orthorhombic caesium telluride (Cs2Te) (Pnma) by HSEsol => volume of the conventional unit cell 607.7 Å³, number of atoms in the cell 12
α-selenium(IV) oxide by r2SCAN+rVV10 => volume of the conventional unit cell 347.5 Å³, number of formula units Z 8
Pb3HfTi2O9 (Cmmm) by r2SCAN => volume of the conventional unit cell (30 atoms) 386.4 Å³
hexagonal AgCuZn2 (P63/mmc) by PET-MAD-S 1.6 (machine-learned potential) => volume of the conventional unit cell 119.1 Å³, number of formula units Z 2, volume per atom 14.89 Å³
hexagonal Al3Ca3PtSn2 (P-62m) by r2SCAN => volume of the conventional unit cell (9 atoms) 202.8 Å³
monoclinic C4HN5 (P21/c) by r2SCAN+rVV10 => volume of the conventional unit cell (Z = 4) 482.4 Å³
CdHgS2 (P3m1) by Stillinger-Weber (force field) => volume of the conventional unit cell 99.94 Å³, number of formula units Z 1
tetragonal In2OY4 (I4/mmm) by LDA => volume of the conventional unit cell 329.4 Å³, number of formula units Z 2